Calculated properties

Calculations on Si<sub>3</sub>Se<sub>5</sub>S (P4<sub>2</sub>/m) (gap: HSE06, wavelength: 193, period: 100, width: 30, height: 150) with Meep, on r2SCAN with the gap of HSE06 yield an ER of the wire-grid polarizer (WGP) at 193 nm of 39.8 dB and a transmittance of the wire-grid polariser at a wavelength of 193 nm of 26 %.